sodium calcium tantalum oxide (Na₂Ca₃Ta₂O₉) (R32) | r2SCAN meta-GGA | minimum tantalum–oxygen bond distance d_min: 1.90 Å | minimum calcium–oxygen bond distance d_min: 2.29 Å | minimum sodium–oxygen bond distance d_min: 2.55 Å